First-principles data

At the DFT (PBEsol) level, TbCuGe (P63mc) shows a unit-cell volume (6 atoms) of 110.6 Å³ and a volume per atom of 18.44 Å³. According to DFT (r2SCAN), Y6Fe2Ga (Immm) has a unit-cell volume of 918.0 Å³, a number of formula units Z of 4 and a volume per atom of 25.50 Å³. At the PET-OMAD-S (machine-learned potential) level, TiTaSi4 (Amm2, No. 38) shows a unit-cell volume (Z = 2) of 170.7 Å³ and a volume per atom of 14.22 Å³. At the DFT (r2SCAN) level, PdPt2Sb2 (R-3m, No. 166) shows a unit-cell volume (hexagonal axes) of 299.1 Å³, a number of atoms in the cell of 15 and a volume per atom of 19.94 Å³. At the SevenNet-l3i5 (machine-learned potential) level, MgZn2S2Se (P3m1) shows a unit-cell volume of 133.9 Å³ and a number of atoms in the cell of 6. At the DFT (r2SCAN) level, YN2 (C2/c) shows a unit-cell volume of 150.8 Å³, a number of atoms in the cell of 12 and a volume per atom of 12.56 Å³. According to DFT (r2SCAN), NaRuFeP2 (C2, No. 5) has a unit-cell volume of 434.1 Å³ and a number of formula units Z of 6. According to DFT (r2SCAN), KCN (R3m, No. 160) has a unit-cell volume (hexagonal axes) of 173.0 Å³ and a number of formula units Z of 3.